## ZnGe4S5 (I4/mmm, No. 139)
vdW-DF-C09 results
volume of the unit cell: 382.3 Å³
number of atoms in the cell: 20

## SiWN2 (P3m1)
PET-OMat-S (machine-learned potential) results
unit cell volume (4 atoms): 42.23 Å³

## Ti3Ga (Pm-3n)
DFT-r2SCAN results
unit cell volume: 129.2 Å³
number of formula units Z: 2
volume per atom: 16.15 Å³

## Cs4ClF3 (Pm-3m, No. 221)
DFT-PBEsol results
conventional cell volume (Z = 1): 250.1 Å³

## VNi4Pt3 (I4/mmm, No. 139)
DFT-r2SCAN results
unit cell volume (Z = 2): 202.1 Å³

## ordered In0.5Ga0.5Te (R3m, No. 160)
PBEsol+D3(BJ) results
cell volume (hexagonal axes, 12 atoms): 360.3 Å³

## CdZn3SnO6 (R3m, No. 160)
vdW-DF2 results
unit-cell volume (hexagonal axes, Z = 3): 459.4 Å³
volume per atom: 13.92 Å³

## In2Sb2STe5 (P1, No. 1)
PET-OMat-S+D3(BJ) (machine-learned potential) results
cell volume V: 296.2 Å³
number of formula units Z: 1
volume per atom: 29.62 Å³

## TiRh4Pt (F-43m, No. 216)
DFT-r2SCAN results
volume of the unit cell (24 atoms): 359.4 Å³
volume per atom: 14.97 Å³

## Ti7FeCo5 (Cm)
SevenNet-0 (machine-learned potential) results
unit cell volume (Z = 2): 350.9 Å³

## Y2Ge2O7 (P43212)
DFT-r2SCAN results
unit-cell volume (44 atoms): 576.3 Å³

## TaNbC2 (P-4m2)
PET-OMAD-S (machine-learned potential) results
unit cell volume: 55.25 Å³
number of formula units Z: 1

## Zr2IrSn (Pmn21)
DFT-r2SCAN results
unit cell volume: 168.6 Å³
number of formula units Z: 2
volume per atom: 21.07 Å³

## TlV3O8 (P21/m, No. 11)
r2SCAN+rVV10 results
cell volume V (Z = 2): 314.4 Å³

## H4MnP3NS6 (R3, No. 146)
DFT-HSE06 results
volume of the conventional unit cell (hexagonal axes): 815.5 Å³
number of atoms in the cell: 45

## YZr2Cu (P4mm)
DFT-r2SCAN results
unit cell volume: 89.40 Å³
number of atoms in the cell: 4

## Sn3Ge2Pb (P3m1, No. 156)
revPBE results
conventional cell volume (6 atoms): 207.2 Å³

## CaNiBi (Pnma, No. 62)
DFT-r2SCAN results
cell volume: 264.6 Å³
number of formula units Z: 4

## RhNiAl2 (C2/m, No. 12)
DFT-r2SCAN results
volume of the unit cell: 104.7 Å³
number of atoms in the cell: 8

## Mg27Se26S (Fm-3m, No. 225)
r2SCANh results
unit cell volume: 4383 Å³
number of atoms in the cell: 216
volume per atom: 20.29 Å³

## Ca2ZnCdSi2 (C2/m)
SG4 results
unit cell volume: 514.1 Å³
number of formula units Z: 4

## γ-BaAlF5
r2SCAN+rVV10 results
volume of the conventional unit cell: 367.1 Å³
number of atoms in the cell: 28
volume per atom: 13.11 Å³

## Ti3Ru2Pb2 (I4/mmm, No. 139)
DFT-r2SCAN results
unit cell volume: 267.0 Å³
number of atoms in the cell: 14

## Zr2TaC3 (Immm, No. 71)
DFT-r2SCAN results
unit-cell volume: 147.8 Å³
number of formula units Z: 2
volume per atom: 12.32 Å³